Q: What does r²SCAN give for TiIrSi [#216]?
A: The total spin moment is 0.9 μB per formula unit.

Q: What does r²SCAN give for Ho2RuPt [Fm-3m] (remark: 4f moments left out)?
A: The total spin moment is 0.00 μB per formula unit.

Task: estimate the LDA+U result for Na2UF6 [Immm] (remark: other calculations of this phase find no net moment).
Answer: total spin moment 2.00 μB per formula unit

Q: What does r²SCAN give for FePtPdNi [Pmmm]?
A: The total spin moment is 5.04 μB per formula unit.

Q: What does HSE06 give for CsMnFeO6 [P-31m] (remark: not the ground state; doubtful)?
A: The total spin moment is 4.98 μB per formula unit.

Q: What does r²SCAN give for ScNi5 [#191]?
A: The total spin moment is 1.91 μB per formula unit.

Q: What does r²SCAN give for Cs4Ni3AlO8 [P-4]?
A: The total spin moment is 0.00 μB per formula unit.

Q: What does r²SCAN give for PaSc3Os4 [#229]?
A: The total spin moment is 0.00 μB per formula unit.

Task: estimate the r²SCAN result for Ra2BiNbO6 [#87].
Answer: total spin moment 0.00 μB per formula unit

Task: estimate the r²SCAN result for SrBe5N4 [I-4].
Answer: total spin moment 0.00 μB per formula unit

Q: What does PW91 give for Fe4HfMnO8 [#216] (remark: not the ground state)?
A: The total spin moment is 21.70 μB per formula unit.

Task: estimate the PBEsol result for Tb2Co2Al [Immm] (remark: doubtful: a reported test of magnetic order or of stability may not show what is said of it; other calculations of this phase find no net moment).
Answer: total spin moment 12.26 μB per formula unit